{"compound": "Lu₂Se₃", "space_group": "R3̄c, no. 167", "method": "r2SCANh", "unit-cell volume (hexagonal axes) [Å³]": 812.4, "number of atoms in the cell": 30}
{"compound": "SrAg₂Se₂", "space_group": "P3̄m1, no. 164", "method": "vdW-DF3-opt1", "unit-cell volume [Å³]": 118.7, "number of atoms in the cell": 5}
{"compound": "Ta4Se2S5", "space_group": "R3", "method": "r2SCAN+rVV10", "unit-cell volume (hexagonal axes) [Å³]": 1237, "number of formula units Z": 6, "volume per atom [Å³]": 18.74}
{"compound": "SbB₇N₈", "space_group": "Amm2, no. 38", "method": "GFN1-xTB (tight binding)", "unit-cell volume [Å³]": 331.7, "number of atoms in the cell": 32, "volume per atom [Å³]": 10.37}
{"compound": "Ba₂Rh₄Ge₂AsP", "space_group": "Amm2, no. 38", "method": "PET-OMAD-S (machine-learned potential)", "unit-cell volume [Å³]": 407.9, "number of formula units Z": 2}
{"compound": "AlPSnS", "space_group": "P3m1, no. 156", "method": "PET-OMAD-S+D3(BJ) (machine-learned potential)", "unit-cell volume [Å³]": 89.29, "number of atoms in the cell": 4}
{"compound": "Hf₂SSe₃", "space_group": "P3m1, no. 156", "method": "PBE+D3(BJ)", "unit-cell volume (6 atoms) [Å³]": 141.2}
{"compound": "Mn₃Rh", "space_group": "P4̄m2, no. 115", "method": "MACE-MPA-0 (machine-learned potential)", "unit-cell volume (Z = 1) [Å³]": 51.06}
{"compound": "Ni₂NbSn", "space_group": "Fm3̄m, no. 225", "method": "r2SCAN0", "unit-cell volume [Å³]": 227.4, "number of atoms in the cell": 16}
{"compound": "InGaPSb", "space_group": "R3m, no. 160", "method": "DFT-PBEsol", "unit-cell volume (hexagonal axes) [Å³]": 324.7, "number of atoms in the cell": 12}
{"compound": "BaNi₂Zn₃", "space_group": "Cmcm, no. 63", "method": "DFT-PBEsol", "unit-cell volume [Å³]": 415.3, "number of atoms in the cell": 24}
{"compound": "Zr₃CN₂", "space_group": "P2₁/m, no. 11", "method": "PET-OMat-S (machine-learned potential)", "unit-cell volume [Å³]": 149.5, "number of formula units Z": 2}
{"compound": "TiMo₃N₂", "space_group": "Imm2, no. 44", "method": "AM05", "unit-cell volume (12 atoms) [Å³]": 140.1}
{"compound": "K₃Nb(O₂)₄", "space_group": "I4̄2m, no. 121", "method": "DFT-r2SCAN", "unit-cell volume [Å³]": 359.8, "number of formula units Z": 2}
{"compound": "TeSeO4", "space_group": "Pmc21", "method": "MACE-MPA-0+D3(BJ) (machine-learned potential)", "remark": "doubtful: it relaxed to a cell whose proportions differ from the given one's by over 8%", "unit-cell volume (Z = 2) [Å³]": 181.3}
{"compound": "ZrPt₆Cu", "space_group": "P4/mmm, no. 123", "method": "EAM (force field)", "unit-cell volume (8 atoms) [Å³]": 123.9}